BEEF-vdW against the same mixture relaxed again run on Ca3Y2Sb4 in Pc, compare: mixture finished: BEEF-vdW energy relative to the mixture of competing phases = 12 meV/atom
BEEF-vdW against the same mixture relaxed again run on tungsten molybdenum oxide (WMo2O7) in P-1, no. 2, compare: mixture finished: BEEF-vdW energy relative to the mixture of competing phases = 30 meV/atom